Computed values

[DFT-HSE06] delafossite CuFeO2 (R-3m): calculated energy gap = 1.69 eV; vs experimental value: band gap 1.5 eV (delafossite, indirect, approximate)
[DFT-r2SCAN] Mg2CdZnO4 (Cm), -0.5% biaxial strain in the (001) plane: V/N = 12.8 A^3/atom
[HSEsol] LuPtP (F-43m): E_form = -1.14 eV per atom
[DFT-r2SCAN] CsMnO4 (Pnma): nearest-neighbour bond length d(Mn–O) = 1.59 angstrom, nearest-neighbour bond length d(Cs–O) = 3.10 angstrom